Simulation summary

Calculations on Ba2ZnIn2 (space group C2/m) with DFT (r2SCAN) yield a R at λ = 450 nm of 52 %, a R at λ = 550 nm of 49 %, a R at λ = 633 nm of 48 % and a R at λ = 650 nm of 48 %.

Calculations on Tl$_{3}$GeTe$_{3}$ (space group R-3, No. 148) with r2SCAN+rVV10 yield a volume per atom of 35.3 Å3/atom.